- Ga2TeS2 in Cc, No. 9, at a temperature of 300 K: r2SCAN+rVV10 phonon frequency below which 50% of the heat is carried for a grain size of 100 nm 44 1/cm, phonon frequency below which 90% of the heat is carried for a grain size of 100 nm 87 1/cm
- ZnCo2SbO6 in P1, at 600 K: r2SCAN+U phonon frequency below which 50% of the heat is carried for a grain size of 100 nm 77 1/cm, phonon frequency below which 90% of the heat is carried for a grain size of 100 nm 209 1/cm
- ordered Ba0.25Sr0.75S in P4/mmm, No. 123, at a temperature of 600 K: r2SCAN+rVV10 phonon frequency below which 50% of the heat is carried for a grain size of 100 nm 69 1/cm, phonon frequency below which 90% of the heat is carried for a grain size of 100 nm 128 1/cm
- Ca2NbWN5 in Cmc21, No. 36, at a temperature of 600 K: r²SCAN phonon frequency below which 50% of the heat is carried for a grain size of 100 nm 85 1/cm, phonon frequency below which 90% of the heat is carried for a grain size of 100 nm 282 1/cm
- MgMo2O5 in Cmcm, No. 63, at a temperature of 600 K: r2SCAN+U phonon frequency below which 50% of the heat is carried for a grain size of 100 nm 91 1/cm, phonon frequency below which 90% of the heat is carried for a grain size of 100 nm 515 1/cm
- MgMn3O7 in R-3, at 300 K: r2SCAN+U phonon frequency below which 50% of the heat is carried for a grain size of 100 nm 96 1/cm, phonon frequency below which 90% of the heat is carried for a grain size of 100 nm 253 1/cm
- Cu2MnHfS4 in I-42m, No. 121, at a temperature of 300 K: r²SCAN phonon frequency below which 50% of the heat is carried for a grain size of 100 nm 40 1/cm, phonon frequency below which 90% of the heat is carried for a grain size of 100 nm 76 1/cm
- zinc orthosilicate in I-42m, No. 121, at a temperature of 600 K: r²SCAN phonon frequency below which 50% of the heat is carried for a grain size of 100 nm 78 1/cm, phonon frequency below which 90% of the heat is carried for a grain size of 100 nm 146 1/cm